Calculated properties

formula; symmetry; theory; result
ottemannite tin sesquisulfide; -; rVV10; cell volume (20 atoms) 489.8 Å³
Ag2SnTiS4; Pmn21; PBEsol; unit cell volume (16 atoms) 368.8 Å³
Li8O2BrCl3; Amm2; vdW-DF3-opt2; "unit cell volume (28 atoms) 380.9 Å³; volume per atom 13.61 Å³"
Ba2Pt3O8; C2/m; r²SCAN; "volume of the conventional unit cell 399.1 Å³; number of formula units Z 2"
AuAlO2; R-3m; PBE+U; "unit cell volume (hexagonal axes) 139.5 Å³; number of formula units Z 3"
Ag4NiAu; P4/mmm; r2SCAN+rVV10; "cell volume V 94.84 Å³; number of formula units Z 1; volume per atom 15.81 Å³"
Li3NiPd12B2; Cm; r²SCAN; "unit cell volume (36 atoms) 503.6 Å³; volume per atom 13.99 Å³"
LaInZnTe3; P21/m; PBEsol; "unit cell volume (Z = 2) 400.7 Å³; volume per atom 33.39 Å³"
Ti2N2BrI; Pmm2; PET-OMAD-S+D3(BJ) (machine-learned potential); "unit cell volume 108.2 Å³; number of formula units Z 1"
ZnC2N2S2; C2/c; r²SCAN; cell volume V (28 atoms) 497.9 Å³
AuCu7; Fm-3m; EAM (force field); "volume of the conventional unit cell 400.2 Å³; number of formula units Z 4; volume per atom 12.51 Å³"
SrRuTeO6; P312; r²SCAN; "conventional cell volume (9 atoms) 127.7 Å³; volume per atom 14.18 Å³"